First-principles data

Crystal; System; Method; Binding energy of one added S atom [eV]; Volume that one added S atom takes up [Å³]; Change of the cell's net moment with one S atom added [μB]
alpha-silicon nitride; interstitial S atom (S_{i}); r²SCAN; -3.67; 6.9; 0.00